ordered HgS0.6Se0.2Te0.2 [No. 160] by Stillinger-Weber (force field) → incompressibility 58 GPa
Y3RhPt2Zn3 [No. 189] by r2SCAN → incompressibility 109 GPa
Sc6C2AsS3 [No. 12] by r2SCAN → incompressibility 114 GPa
Th4Mn2Ni8Be3Si3As4N4 [I4/mmm] by r2SCAN → incompressibility 108 GPa
CuSc2SbO6 [No. 146] by r2SCAN → incompressibility 143 GPa
KHCl2 [R-3m] by LDA → incompressibility 16 GPa
In2CrWO8 [No. 65] by r2SCAN+U → incompressibility 195 GPa
Al2(C8H22N2)(PO4)2F2 [P-1] by r2SCAN+D4 → incompressibility 16 GPa